DFT-r2SCAN gives CdPt<sub>3</sub>O<sub>4</sub> (Pm-3n, No. 223) a unit cell volume (16 atoms) of 195.7 Å³.
PET-OMAD-S (machine-learned potential) predicts that ZnWSe<sub>4</sub> (P2/c, No. 13) has a cell volume of 262.1 Å³ and a number of atoms in the cell of 12.
DFT-r2SCAN predicts that Li7TiSi (P3m1) has a cell volume (Z = 1) of 155.7 Å³ and a volume per atom of 17.30 Å³.
DFT-PBEsol gives NbAl<sub>2</sub> (Fm-3m, No. 225) a cell volume V (Z = 4) of 238.0 Å³.
DFT-PBEsol predicts that V<sub>2</sub>N (divanadium nitride) (P4<sub>2</sub>/mnm, No. 136) has a unit cell volume of 62.28 Å³ and a number of atoms in the cell of 6.
PET-OMat-S (machine-learned potential) gives hexagonal lutetium oxide a cell volume V of 63.31 Å³ and a number of formula units Z of 1.
DFT-PBEsol predicts that Y3Sc2In2N7 (I4/mmm) has a volume of the unit cell of 364.6 Å³ and a number of atoms in the cell of 28.
DFT-r2SCAN predicts that BaGeWO6 (P-31c) has a unit-cell volume of 261.9 Å³ and a number of atoms in the cell of 18.
DFT-r2SCAN predicts that Ni<sub>21</sub>In<sub>2</sub>P<sub>6</sub> (Fm-3m, No. 225) has a unit cell volume of 1331 Å³, a number of formula units Z of 4 and a volume per atom of 11.47 Å³.
r2SCAN+rVV10 predicts that cubic zirconia (Fm-3m, No. 225) has a unit-cell volume (12 atoms) of 131.3 Å³.
r2SCAN+rVV10 predicts that C6H6N4O3Pb (P-1) has a conventional cell volume (Z = 2) of 409.2 Å³ and a volume per atom of 10.23 Å³.
DFT-HSE06 gives LiSr<sub>2</sub>AgO<sub>4</sub> (P4/mmm, No. 123) a unit-cell volume (8 atoms) of 110.5 Å³ and a volume per atom of 13.81 Å³.